DFT results

* Pt₅Ni₇ (P1, #1): DFT-HSE06 theoretical bandgap energy 0.0 eV